DFT results

r²SCAN run on BaSc2S4 (Cmcm) finished: Ba RMS displacement per axis at 298 K = 0.095 Å, Sc RMS displacement per axis at 298 K = 0.089 Å, S RMS displacement per axis at 298 K = 0.090 Å
r2SCAN+rVV10 run on PrTeCl (P4/nmm) finished: Pr RMS displacement per axis at 298 K = 0.087 Å, Te RMS displacement per axis at 298 K = 0.090 Å, Cl RMS displacement per axis at 298 K = 0.096 Å
r²SCAN run on Cu₆MnTaSe₈ (F4̄3m) finished: Cu RMS displacement per axis at 298 K = 0.125 Å, Mn RMS displacement per axis at 298 K = 0.101 Å, Ta RMS displacement per axis at 298 K = 0.085 Å, Se RMS displacement per axis at 298 K = 0.107 Å
r²SCAN run on Na₄ScSbO₆ (C2) finished: Na RMS displacement per axis at 298 K = 0.102 Å, Sc RMS displacement per axis at 298 K = 0.067 Å, Sb RMS displacement per axis at 298 K = 0.058 Å, O RMS displacement per axis at 298 K = 0.075 Å
r²SCAN run on Sr2Pd2Al (Fdd2) finished: Sr RMS displacement per axis at 298 K = 0.112 Å, Pd RMS displacement per axis at 298 K = 0.112 Å, Al RMS displacement per axis at 298 K = 0.105 Å
r²SCAN run on orthorhombic Cu₃AsS₄ finished: Cu RMS displacement per axis at 298 K = 0.117 Å, As RMS displacement per axis at 298 K = 0.082 Å, S RMS displacement per axis at 298 K = 0.093 Å
r²SCAN run on ZrVSi (P4/nmm) finished: Zr RMS displacement per axis at 298 K = 0.060 Å, V RMS displacement per axis at 298 K = 0.065 Å, Si RMS displacement per axis at 298 K = 0.066 Å
r2SCAN+rVV10 run on AgAuS₂ (C2/m) finished: Ag RMS displacement per axis at 298 K = 0.166 Å, Au RMS displacement per axis at 298 K = 0.108 Å, S RMS displacement per axis at 298 K = 0.119 Å